First-principles data

formula  space group  case  functional  result
Ag2F6Rh  No. 136  -  r2SCAN  Curie temperature (Tc) 85 K; molecular-field ordering temperature 101 K; θCW 101 K; magnon bandwidth W 67 meV
BaIr5B3  P-6m2  -  r2SCAN  net magnetic moment μ 0.00 μ_B/atom
CrNiPtV  No. 47  -  r2SCAN  bulk elastic modulus 182 GPa
CsHgIS  No. 11  -  r2SCAN+rVV10  net magnetic moment μ 0.00 μ_B/atom
P21/m Ta2Se3(10-1) on Fm-3m SrO(100)  -  -  r2SCAN+rVV10  closest atomic contact across the interface 3.13 Å; interfacial dipole energy 0.779 eV
Br4KLiMg  No. 11  -  r2SCAN+rVV10  atomic volume 29.4 Å3/atom
cubic SrF2 (110) grown on tetragonal InGaAs2 (100) [zincblende (110)]  -  -  r2SCAN+rVV10  separation work 0.687 J m-2; closest atomic contact across the interface 2.27 Å; interfacial dipole energy -1.93 eV
15R-zinc sulfide  -  native S interstitial (S(i)), growth conditions giving the lowest defect formation energy  r2SCAN with HSE06 band edges  energy of defect formation with the Fermi level at the gap centre 2.30 eV